r²SCAN gives tetragonal La₃Ga₄Ge (I4/mcm) a nearest neighbours (Ga–Ga) of 2.60 Å and a nearest neighbours (La–Ge) of 2.93 Å.
r²SCAN gives monoclinic Ba₂BiNpO₆ (C2/m) an energy above hull of 28 meV/atom, a cohesive energy of 5.57 eV/atom, a density of 7.96 g/cm³ and a formation energy with spin-orbit coupling of -2.757 eV/atom.
HSE06 predicts that C on Al's site next to Ga on Al's site in α-Al2O3 (R-3c) (remark: C_Al–Ga_Al(-1) has rearranged away from the named sites) has a binding energy (positive if they attract) (C_Al(-1) + Ga_Al(0) → C_Al–Ga_Al(-1)) of 0.41 eV.
r²SCAN predicts that AgAu7Al2 (I4/mmm) has a mean Bader charge (Ag) of 0.30 e, a mean Bader charge (Au) of -0.64 e and a mean Bader charge (Al) of 2.09 e.
r2SCAN+rVV10 with HSE06 band edges predicts that P4₂/mnm SnO₂(100) on Pm3̄m Ca₃SnO(100) has a valence offset (film less substrate) of -4.19 eV and a conduction offset (film less substrate) of -1.58 eV.
HSE06 predicts that tetragonal Hf₂Ge (I4/mcm) (-0.5% [110] uniaxial strain) has a lowest optical phonon at the zone centre (negative if imaginary) of 80.82 cm⁻¹.
r²SCAN gives Ag2SnGeS4 (Pmn21) a bulk over shear modulus of 3.09, a longitudinal sound speed of 3.63 km/s, a transverse sound speed of 1.73 km/s, a mean sound speed of 1.94 km/s, a Debye temperature of 202 K and a minimum lattice thermal conductivity of 0.48 W/(m K).
r²SCAN gives Sr4Ag (Pm-3m) a colour CIELAB (L*) of 87, a colour CIELAB (a*) of -1, a colour CIELAB (b*) of 13 and a colour CIELAB (C*) of 13.
r2SCAN+SOC gives tetragonal Hf₄RhZn (P4/mmm) (+2% (001) biaxial strain) a density of states within about 0.2 eV of the Fermi level of 0.562 states/eV per atom, an energy relative to the unstrained cell of 9.149 meV/atom and a mean in-plane stress, positive in tension of 3.839 GPa.
r²SCAN predicts that the (103) surface of tetragonal LaCo₂As₂ (I4/mmm) (Co-terminated, with As beneath) has a moment within spheres of topmost atoms (Co) of 1.75 μB.
r²SCAN gives tetragonal YbGa₅ (I4/mmm) a colour CIELAB (L*) of 82, a colour CIELAB (a*) of -1, a colour CIELAB (b*) of -1 and a colour CIELAB (C*) of 1.
r²SCAN gives monoclinic P₂O₃F₄ (C2/c) a formation energy of -2.51 eV per atom.
In the lab, SnS2 (berndtite, P-3m1) shows a formation enthalpy of -36.7 kcal/mol. r2SCAN+rVV10 gives orthorhombic SnS₂ (Ibam) a formation energy of -0.36 eV per atom.
r²SCAN gives rhombohedral Ca₄Zn₃Al (R3̄m) an elastic constant (C11) of 76.9 GPa, an elastic constant (C12) of 22.4 GPa, an elastic constant (C13) of 12.0 GPa, an elastic constant (C33) of 86.2 GPa, an elastic constant (C44) of 22.1 GPa and an elastic constant (C14) of -12.1 GPa.
r²SCAN gives monoclinic Hf₂Zr₃NbN₆ (C2/m) a colour CIELAB (L*) of 93, a colour CIELAB (a*) of -1, a colour CIELAB (b*) of 7 and a colour CIELAB (C*) of 7.
r2SCAN+U gives orthorhombic Mn₃SiO₄F₂ (Pnma) (for T = 600 K) a frequency below which heat is carried (50%) of 65 cm-1 and a frequency below which heat is carried (90%) of 211 cm-1.
r²SCAN gives the (102) surface of monoclinic Ni₃PtGe₄ (P2₁/m) (non-spin-polarized) a work function of 4.96 eV.
r2SCAN+rVV10 gives amorphous gallium germanium tungsten indium oxide (Ga₀.₄₂Ge₀.₃W₀.₂In₀.₀₈O₁.₉₅) (remark: a learned potential made the glass) an electronic dielectric constant of 3.15 and a static dielectric constant of 8.88.
HSE06+SOC gives hole transport in CdSb-type ZnSb a Seebeck coefficient at 300 K (doping 1e+18 per cm³) of 368 μV/K, a Seebeck coefficient at 300 K (doping 1e+19 per cm³) of 179 μV/K and a Seebeck coefficient at 300 K (doping 1e+20 per cm³) of 54 μV/K.
r2SCAN+rVV10 gives rhombohedral Y₄Se₂S (R3̄m) (remark: metallic, and in good metals electrons carry most of the heat) a bulk over shear modulus of 1.76, a longitudinal sound speed of 5.03 km/s, a transverse sound speed of 2.86 km/s, a mean sound speed of 3.18 km/s, a Debye temperature of 325 K and a minimum lattice thermal conductivity of 0.71 W/(m K).
r2SCAN+rVV10 gives P6̄m2 InSe(0001) deposited on P2₁/m Zn₃Mo₂O₉(001) a work of separation of 0.340 J/m², a shortest distance across of 2.81 Å and an interface dipole of -0.618 eV.
r²SCAN predicts that tetragonal Ca₂MnNi₃Ge₄ (P4̄m2) has a formation energy of -0.51 eV per atom.
r2SCAN with HSE06 band edges predicts that the point defect Sn_In in layered perovskite BaLa₂In₂O₇ (at the chemical potential limit most favorable to the defect) (remark: further charges may be stable) has a formation energy with Fermi level at valence band top (charge +1) of -2.33 eV and a formation energy with Fermi level at valence band top (charge -1) of 5.81 eV.
r²SCAN gives the (101̄0) surface of hexagonal Sm₃MnAlS₇ (P6₃) (terminated by a half layer of Mn, with 2 S beneath) a surface energy of 0.73 J/m².